1. TaTeCl9 (space group P-1): r2SCAN+rVV10 compression modulus 13 GPa
2. Y2Ag2In3 (space group C2/m): r2SCAN L* 80, color coordinate a* -1, b* coordinate in CIELAB colour space 5, metric chroma C*ab 5
3. gallium antimonide/In0.4375Ga0.5625As0.125Sb0.875 interface, strained to GaSb (110): HSE06+SOC conduction band lineup (second layer measured from the first layer) -0.212 eV, calculated band gap Eg of the first layer 0.593 eV
4. C-type Sc2O3, oxygen divacancy: r2SCAN association energy (energy cost of separating the pair) for Vac_O^+2 + Vac_O^+2 ⇌ (Vac_O–Vac_O)^+4 -0.77 eV, association energy (energy cost of separating the pair) for Vac_O^+1 + Vac_O^+2 ⇌ (Vac_O–Vac_O)^+3 -0.35 eV, association energy (energy cost of separating the pair) for Vac_O^+1 + Vac_O^+1 ⇌ (Vac_O–Vac_O)^+2 -0.16 eV, association energy (energy cost of separating the pair) for Vac_O^0 + Vac_O^+1 ⇌ (Vac_O–Vac_O)^+1 0.37 eV, association energy (energy cost of separating the pair) for Vac_O^0 + Vac_O^0 ⇌ (Vac_O–Vac_O)^0 0.20 eV, association energy (energy cost of separating the pair) for Vac_O^-1 + Vac_O^0 ⇌ (Vac_O–Vac_O)^-1 0.39 eV
5. MnC6H2O4N2·2H2O (space group P-1): r2SCAN+rVV10 shifted to the HSE06 gap calculated excess of the optical onset over the energy gap 0.09 eV, direct absorption edge (α = 10 μm⁻¹) 5.17 eV, absorption coefficient at 589 nm from direct transitions 0.00 per μm, photovoltaic efficiency limit of a 0.5 μm film from direct optical transitions 10.0 %
6. orthorhombic Sc2Mo3O12, substitutional F on the O site, defect on 8d at 0.17, 0.36, 0.2, under the growth conditions where it forms most easily: r2SCAN with HSE06 band edges (remark: further charges may be stable) formation energy with the Fermi level at midgap 0.30 eV
7. Zr4Os2N (space group Fd-3m): r2SCAN compression modulus 204 GPa
8. PuP4O12 (space group P-1): r2SCAN E_form -2.54 eV atom⁻¹
9. film of HgCdTe2(112) [zincblende (110)] on beryllium selenide (110): r2SCAN+rVV10 with HSE06 band edges valence band lineup (film measured from the substrate) 0.924 eV, conduction band lineup (film measured from the substrate) -1.98 eV
10. Sr4FeRuO8 (space group Cmmm), at 300 kelvin: r2SCAN+U lattice contribution to the thermal conductivity along a within one grain of size 100 nm 3.2 W/m·K, phonon thermal conductivity in the b direction inside one 100 nm grain 2.7 W/m·K, single-grain lattice thermal conductivity κl (c axis, 100 nm grain) 3.1 W/m·K
11. CuAlTe2 (space group I-42d), r2SCAN+rVV10 optimized structure: an optimally tuned hybrid with spin-orbit coupling calculated smallest direct gap 2.20 eV; vs expt.: band gap = 2.06 eV (chalcopyrite, 300 K)
12. PdBr2 (space group C2/c): r2SCAN+rVV10 bulk modulus divided by modulus of rigidity 2.31, vl 2.16 km/s, sound velocity vT (shear mode) 1.13 km/s, average speed of sound 1.27 km/s, Debye temp. 126 K, κL,min 0.28 W/m·K
13. Zn3ScGaO6 (space group R3m): r2SCAN shifted to the HSE06 gap n(0) 1.91, ion-clamped dielectric constant 3.66, refractive index at a wavelength of 589 nm 1.96, double refraction at long wavelengths 0.018, birefringence Δn at 589 nm 0.020, Abbe number Vd 27
14. BeCdGe2As4 (space group I-4), holes: r2SCAN+SOC (remark: The undoped crystal's own electrons and holes change the coefficient by 10 μV/K or more up to 10¹⁸ per cm³ at 600 K and up to 10¹⁹ at 900 K, and the second set's often at heavier doping and lower temperature too. Those values hang on the gap, and on giving electrons and holes the same relaxation time. r2SCAN usually makes a gap too narrow. HSE06 gives these bands a gap of 0.91 eV) 900 K Seebeck coefficient when doped to 1e+18 carriers per cubic centimeter 57 uV/K, 900 K Seebeck coefficient when doped to 1e+19 carriers per cubic centimeter 396 uV/K, 900 K Seebeck coefficient when doped to 1e+20 carriers per cubic centimeter 252 uV/K, 900 K Seebeck coefficient when doped to 1e+21 carriers per cubic centimeter 116 uV/K
15. BaNiBiO6 (space group P312): WC DOS within ~0.2 eV of EF 0.911 states/eV per atom, spin polarization near EF -80.53 %, largest local spin magnetic moment μ_spin 0.259 Bohr magnetons
16. NiAlAm3S7 (space group P63): HSE06 calculated smallest direct gap 1.44 eV